According to r2SCAN+U, CsRb2V3F12 (P-1) has a conduction-band density-of-states effective mass of 20 m_e, an effective density of states in the conduction band at room temperature of 2.3e+21 cm⁻³, an energy separation to the next conduction band of the same spin of 0.00 eV, an energy separation to the opposite-spin conduction band minimum of 1.23 eV, a mdh* of 16 m_e and a valence-band effective DOS at room temperature of 1.6e+21 cm⁻³. According to r2SCAN meta-GGA, Rb3AgF4 (No. 31) has a conduction-band density-of-states effective mass of 0.58 m_e, an effective density of states in the conduction band at room temperature of 1.1e+19 cm⁻³, an energy separation to the next conduction band of 0.76 eV, an effective mass (holes) of 5.5 m_e, a mdh* of 7.7 m_e and a valence-band effective DOS at room temperature of 5.3e+20 cm⁻³. At the r2SCAN+rVV10 level, Ca2PbSnCl8 (P2/m) shows a conduction-band density-of-states effective mass of 1.3 m_e, an effective density of states in the conduction band at room temperature of 3.6e+19 cm⁻³, an energy separation to the next conduction band of 0.43 eV, an effective mass (holes) of 1.8 m_e, a mdh* of 2.7 m_e and a valence-band effective DOS at room temperature of 1.1e+20 cm⁻³. At the r2SCAN meta-GGA level, Gd5As2O10Br (C2/m) shows a conduction-band density-of-states effective mass of 2.1 m_e, an effective density of states in the conduction band at room temperature of 7.6e+19 cm⁻³, an energy separation to the next conduction band of the same spin of 0.05 eV, an effective mass (holes) of 7.2 m_e, a mdh* of 11 m_e and a valence-band effective DOS at room temperature of 9.7e+20 cm⁻³. According to r2SCAN meta-GGA, RbLiCdO2 (No. 12) has a conduction-band density-of-states effective mass of 0.38 m_e, an effective density of states in the conduction band at room temperature of 6e+18 cm⁻³, an energy separation to the next conduction band of 1.91 eV, an effective mass (holes) of 2.5 m_e, a mdh* of 3.5 m_e and a valence-band effective DOS at room temperature of 1.7e+20 cm⁻³. At the r2SCAN meta-GGA level, MgTiIr2 (No. 225) shows a conduction-band density-of-states effective mass of 1.0 m_e, an effective density of states in the conduction band at room temperature of 2.7e+19 cm⁻³, an energy separation to the next conduction band of 0.00 eV, an effective mass (holes) of 0.19 m_e, a mdh* of 0.84 m_e and a valence-band effective DOS at room temperature of 1.9e+19 cm⁻³. According to r2SCAN+U+rVV10, C4H6FeO6 (No. 19) has a conduction-band density-of-states effective mass of 12 m_e, an effective density of states in the conduction band at room temperature of 9.9e+20 cm⁻³, an energy separation to the next conduction band of the same spin of 0.00 eV, a mdh* of 24 m_e, a valence-band effective DOS at room temperature of 2.9e+21 cm⁻³ and a VB1–VB2 splitting in the spin channel of the VBM of 0.00 eV. According to r2SCAN+rVV10, K3Sc3US8 (No. 166) has a conduction-band density-of-states effective mass of 8.3 m_e, an effective density of states in the conduction band at room temperature of 6e+20 cm⁻³, an energy separation to the next conduction band of the same spin of 0.19 eV, an effective mass (holes) of 17 m_e, a mdh* of 11 m_e and a valence-band effective DOS at room temperature of 9e+20 cm⁻³. According to r2SCAN+rVV10, C17H19NO2 (No. 4) has a conduction-band density-of-states effective mass of 6.1 m_e, an effective density of states in the conduction band at room temperature of 3.8e+20 cm⁻³, an energy separation to the next conduction band of 0.00 eV, an effective mass (holes) of 8.3 m_e, a mdh* of 7.2 m_e and a valence-band effective DOS at room temperature of 4.9e+20 cm⁻³. According to r2SCAN+U, CsCrUO6 (No. 14) has a conduction-band density-of-states effective mass of 17 m_e, an effective density of states in the conduction band at room temperature of 1.8e+21 cm⁻³, an energy separation to the next conduction band of the same spin of 0.03 eV, an effective mass (holes) of 33 m_e, a mdh* of 15 m_e and a valence-band effective DOS at room temperature of 1.5e+21 cm⁻³. According to r2SCAN meta-GGA, Ag3Mg(AsO4)2 (No. 1) has a conduction-band density-of-states effective mass of 3.0 m_e, an effective density of states in the conduction band at room temperature of 1.3e+20 cm⁻³, an energy separation to the next conduction band of the same spin of 2.78 eV, an energy separation to the opposite-spin conduction band minimum of 1.42 eV, an effective mass (holes) of 8.2 m_e and a mdh* of 10 m_e. At the r2SCAN meta-GGA level, Y4Al4O11 (No. 6) shows a conduction-band density-of-states effective mass of 2.7 m_e, an effective density of states in the conduction band at room temperature of 1.1e+20 cm⁻³, an energy separation to the next conduction band of 0.71 eV, an effective mass (holes) of 1.2 m_e, a mdh* of 1.2 m_e and a valence-band effective DOS at room temperature of 3.5e+19 cm⁻³.